When the (112) surface plane of DyPdIn5 intermetallic (P4/mmm) is calculated with r2SCAN meta-GGA, the work function Φ is 4.15 eV. We ran r2SCAN meta-GGA on Sc2AgAl9 (P4/mmm) and found that its small-sphere absorption in water over the 400–700 nm range is 9.0 μm²/μm³ and its small-sphere absorption in water over the 700–1350 nm range is 3.1 μm²/μm³. When YPd2Sn (Fm-3m) (at 5 GPa) is calculated with AM05, the minimum optical phonon frequency ω_min at the Γ point (imaginary modes negative) is 80.61 1/cm. When the Fe_Zn defect in ZnIn2Te3Se (P1) is calculated with r2SCAN+rVV10 with HSE06 band edges (remark: further charges may be stable), the full width at half maximum of the emission band at 300 K for electron capture at charge +1 is 0.20 eV. When TaSi2 (tantalum silicide) (Fddd) (sheared by +2.25% between the [100] and [001] axes) is calculated with DFT (PBEsol), the minimum optical phonon frequency ω_min at the Γ point (imaginary modes negative) is 144.1 1/cm. When LiBiMgF6 (lithium bismuth magnesium fluoride) (P-31c) is calculated with r2SCAN meta-GGA, the Mg–F nearest-neighbor distance is 1.98 Å, the Li–F nearest-neighbor distance is 2.01 Å and the Bi–F nearest-neighbor distance is 2.29 Å. We ran DFT (PBEsol) on RaPbCl6 (radium lead chloride) (R-3) and found that its calculated direct band gap is 1.403 eV. We ran HSE06 hybrid DFT on Hf4Au4InGa3 intermetallic (P-43m) (at 3 GPa) and found that its minimum optical phonon frequency ω_min at the Γ point (imaginary modes negative) is 86.69 1/cm. When Sr2NiPtN (strontium nickel platinum nitride) (P4/mmm) is calculated with r2SCAN meta-GGA, the maximum ρλ over the transport axes is 106 ×10⁻¹⁶ Ω m². When the cubic AlP(110)/cubic GaAs(110) interface is calculated with r2SCAN+rVV10, the work of separation is 1.96 J m⁻², the shortest cross-interface distance d_min is 2.38 Å and the interface dipole Δ is 0.00 eV. When BaZrWO6 (P-31c) is calculated with r2SCAN meta-GGA, the me* in the ab plane is 3.5 m0 and the effective mass of electrons along the crystallographic c axis is 3.2 m0. When Sc2TeSe2 (Immm) is calculated with HSE06 hybrid DFT, the calculated Eg is 1.33 eV. We ran r2SCAN+rVV10 on Cu3AsTe4 (Pmn21) and found that its average Bader charge of Cu is 0.19 e, its average Bader charge of As is 0.03 e and its average Bader charge of Te is -0.15 e. We ran r2SCAN+rVV10 on CsSm2Ag3Te5 (cesium samarium silver telluride) (Cmcm) (at a temperature of 300 K) and found that its phonon frequency at 50% of cumulative κ_lat (grain size 100 nm) is 25 1/cm and its phonon frequency at 90% of cumulative κ_lat (grain size 100 nm) is 62 1/cm. We ran r2SCAN meta-GGA on BaAg2GaS4 (barium silver gallium sulfide) (I222) and found that its calculated Eg is 0.00 eV. We ran r2SCAN meta-GGA on a random solid solution of ZnGe0.625Sn0.375P2 (I-42d) and found that its atomic volume is 20.9 Å³ per atom.